Calculated properties

formula, symmetry, functional, resistivity times mean free path along worst axis [×10⁻¹⁶ Ω m²], spin polarisation of current [%]
MnCuSrS3, "P2_1/m, no. 11", r2SCAN meta-GGA, 55.2, 98
MnAcBaS4, "Cmcm, no. 63", r2SCAN meta-GGA, 229, 100